| Compound | Space group | System | Theory | Remark | Result |
|---|---|---|---|---|---|
| Zn₃P₂S₈ | #118 | substitutional lithium impurity at the zinc site, 2a site at (0, 0, 0) | r2SCAN with HSE06 band edges | further charges may be stable | unpaired electrons (charge 0) 1; unpaired electrons (charge -1) 0.00 |
| AuOF | R-3 | S on F's site | r2SCAN with HSE06 band edges | - | unpaired electrons (charge +1) 2; unpaired electrons (charge 0) 1; unpaired electrons (charge -1) 0.00 |
| baddeleyite-type TiO2 | P21/c | interstitial O | r2SCAN with HSE06 band edges | - | unpaired electrons (charge +2) 0.00; unpaired electrons (charge +1) 1; unpaired electrons (charge 0) 0.00; unpaired electrons (charge -2) 0.00 |
| magnesium silicon phosphide | #33 | silicon self-interstitial | r2SCAN with HSE06 band edges | - | unpaired electrons (charge +2) 0.00; unpaired electrons (charge +1) 1; unpaired electrons (charge 0) 0.00; unpaired electrons (charge -1) 1; unpaired electrons (charge -2) 0.00 |
| AlIn₂N₃ | #36 | aluminum vacancy defect | r2SCAN with HSE06 band edges | further charges may be stable | unpaired electrons (charge +3) 0.00; unpaired electrons (charge +2) 1; unpaired electrons (charge +1) 0.00; unpaired electrons (charge -1) 2; unpaired electrons (charge -2) 1 |
| sulvanite NbCu₃Te₄ | #215 | substitutional antimony impurity at the tellurium site | r2SCAN+rVV10 with HSE06 band edges | - | unpaired electrons (charge 0) 1; unpaired electrons (charge -1) 0.00 |
| Li₂Mg₂S₃O₁₂ | #60 | oxygen self-interstitial | r2SCAN with HSE06 band edges | - | unpaired electrons (charge +1) 1; unpaired electrons (charge 0) 0.00; unpaired electrons (charge -1) 1; unpaired electrons (charge -2) 0.00 |
| U₃CdNa₄N₈ | #166 | substitutional carbon impurity at the nitrogen site, 6c position, (x, y, z) = (0, 0, 0.23) | r2SCAN with HSE06 band edges | further charges may be stable | unpaired electrons (charge +3) 2; unpaired electrons (charge -1) 0.00 |
| MgGeN2 | I-42d | Ge vacancy | r2SCAN with HSE06 band edges | - | unpaired electrons (charge -2) 0.00; unpaired electrons (charge -3) 1; unpaired electrons (charge -4) 0.00 |
| MoCu₂Se₄ | #111 | substitutional magnesium impurity at the copper site | r2SCAN+rVV10 with HSE06 band edges | further charges may be stable | unpaired electrons (charge +1) 0.00; unpaired electrons (charge 0) 1 |
| InYF₆ | #225 | fluorine self-interstitial | r2SCAN with HSE06 band edges | - | unpaired electrons (charge 0) 1; unpaired electrons (charge -1) 0.00 |
| calcium tungstate | #88 | substitutional lithium impurity at the calcium site | r2SCAN with HSE06 band edges | - | unpaired electrons (charge +1) 0.00; unpaired electrons (charge 0) 1; unpaired electrons (charge -1) 0.00 |
| Ga₃Sr₃SbSi₂O₁₄ | #150 | substitutional tin impurity at the gallium site | r2SCAN with HSE06 band edges | - | unpaired electrons (charge +1) 0.00; unpaired electrons (charge 0) 1; unpaired electrons (charge -1) 0.00 |
| kyanite-type Al₂GeO₅ | #2 | substitutional gallium impurity at the germanium site, Wyck. 2i, x/a = 0.21, y/b = 0.7, z/c = 0.07 | r2SCAN with HSE06 band edges | further charges may be stable | unpaired electrons (charge 0) 1; unpaired electrons (charge -1) 0.00 |
| AlInCu₂Te₄ | #121 | substitutional nickel impurity at the copper site | r2SCAN+rVV10 with HSE06 band edges | further charges may be stable | unpaired electrons (charge +1) 2; unpaired electrons (charge 0) 1; unpaired electrons (charge -1) 0.00 |
| ZnTe | F-43m | Cu on Zn's site | r2SCAN+rVV10 with HSE06 band edges | - | unpaired electrons (charge 0) 1; unpaired electrons (charge -1) 0.00 |